RhSi3As2 (space group P1) | DFT-r2SCAN | minimum Rh–Si interatomic distance: 2.33 Å | minimum Si–Si interatomic distance: 2.34 Å | minimum Si–As interatomic distance: 2.35 Å